Within mBJ, HfSn3O8 (space group P2) (at 3 GPa) is found to have an electron effective mass of 0.38 m0.